DFT results

At the r²SCAN+rVV10 level, C14H11Br2Cu2N5 (P-1) shows an average net Bader charge per Cu atom of 0.60 e, an average net Bader charge per C atom of 0.34 e, an average net Bader charge per N atom of -1.30 e, an average net Bader charge per H atom of 0.16 e and an average net Bader charge per Br atom of -0.58 e.